Sc2InAlN4 in P2/m by N12 → unit cell volume (8 atoms) 85.45 Å³, volume per atom 10.68 Å³
TiTaN2 in P3m1 by PET-MAD-S 1.6 (machine-learned potential) → unit cell volume 49.55 Å³, number of atoms in the cell 4
ScPtNiSn intermetallic in F-43m, cubic by DFT (PBEsol) → unit cell volume 258.8 Å³, number of atoms in the cell 16
scandium silver selenide (ScAgSe2) in R3m, rhombohedral by MS-B86bl → unit cell volume (hexagonal axes, 12 atoms) 290.8 Å³
LaMg2Ga6 in Immm by DFT (r2SCAN) → unit cell volume 369.0 Å³, number of formula units Z 2, volume per atom 20.50 Å³
Mg2LuAu2Ga2 intermetallic in R-3m, rhombohedral by PET-OMat-S (machine-learned potential) → unit cell volume (hexagonal axes) 413.8 Å³, number of formula units Z 3
Hf4Zr2CoBi2 intermetallic in Amm2, orthorhombic by SCAN+rVV10 → unit cell volume (18 atoms) 376.6 Å³
Hf3Se2 in I4/mmm by r2SCAN+rVV10 → unit cell volume 211.0 Å³, number of formula units Z 2
magnesium cadmium zinc selenide (MgCdZn3Se5) in R3m, rhombohedral by r2SCAN+rVV10 → unit cell volume (hexagonal axes) 728.5 Å³, number of formula units Z 3
magnesium titanate in C2/m, monoclinic by rigid-ion Morse (force field) (remark: doubtful: it relaxed to a cell whose proportions differ from the given one's by over 8%) → unit cell volume (Z = 4) 231.0 Å³, volume per atom 11.55 Å³
hafnium zirconium selenide (HfZr3Se8) in Amm2, orthorhombic by DFT (r2SCAN) → unit cell volume (24 atoms) 576.4 Å³
Ge3SeTe2 in P3m1, trigonal by vdW-DF3-opt2 → unit cell volume 154.7 Å³, number of formula units Z 1
K2AuBi intermetallic in Cmcm, orthorhombic by hybrid DFT (HSE06) → unit cell volume 577.6 Å³, number of formula units Z 4
TiCu3 in Pm-3m by hybrid DFT (HSE06) (remark: doubtful) → unit cell volume 54.35 Å³, number of formula units Z 1
Ge3Si5 in Pm by MACE-MPA-0 (machine-learned potential) → unit cell volume 171.1 Å³, number of formula units Z 1
Li6O2ClI in P4/mmm, tetragonal by PBE+D3(BJ) → unit cell volume 125.3 Å³, number of formula units Z 1